Calculated properties

r2SCAN meta-GGA predicts that Al3GeS2 in P3m1 has an enthalpy of formation of -0.6 eV atom⁻¹.
r2SCAN meta-GGA gives Ti2RhIr in Cmcm an enthalpy of formation of -0.9 eV atom⁻¹.
r2SCAN meta-GGA predicts that RbTlLiMnH6 in P3m1 has an enthalpy of formation of -0.1 eV atom⁻¹.
r2SCAN+U predicts that Ra2MnNpO6 in Fm-3m has an enthalpy of formation of -3.1 eV atom⁻¹.
r2SCAN meta-GGA predicts that Fe2RhPd2Pt in Pmc21 has an enthalpy of formation of -0.2 eV atom⁻¹.
SevenNet-l3i5 (machine-learned potential) gives WFe2 in Fd-3m an enthalpy of formation of -0.1 eV atom⁻¹.
r2SCAN+rVV10 gives Ba2CdZnTe4 in I-42m an enthalpy of formation of -1.3 eV atom⁻¹.
r2SCAN meta-GGA predicts that Gd3NSe3 in Pnma has an enthalpy of formation of -2.1 eV atom⁻¹.
r2SCAN meta-GGA predicts that CrPSe in P213 has an enthalpy of formation of -0.6 eV atom⁻¹.
SevenNet-0 (machine-learned potential) gives Au9AgIn2 in I4/mmm (I4/mmm chemical order, 56% hetero-pairs) an enthalpy of formation of -0.1 eV atom⁻¹.
r2SCAN meta-GGA gives Hf2CoGa in P21/m an enthalpy of formation of -0.4 eV atom⁻¹.
HSE06 hybrid DFT predicts that TeI4 in I41/amd (remark: it relaxed far from the starting structure) has an enthalpy of formation of -0.1 eV atom⁻¹. Experimentally, TeI4 (phase not stated) has a formation enthalpy of -42 kJ/mol (298 K, e.m.f. of galvanic cells).
MACE-MPA-0 (machine-learned potential) predicts that AlTiSiN in P63mc (remark: doubtful: it relaxed to a cell whose proportions differ from the given one's by over 8%) has an enthalpy of formation of -0.5 eV atom⁻¹.
r2SCAN meta-GGA gives HfZrSiGeO8 in I-4m2 an enthalpy of formation of -3.1 eV atom⁻¹.
r2SCAN+rVV10 predicts that SrLaMgFeO6 in Cm has an enthalpy of formation of -2.8 eV atom⁻¹.
r2SCAN meta-GGA predicts that NaZrO(PO4) in C2/c has an enthalpy of formation of -2.9 eV atom⁻¹.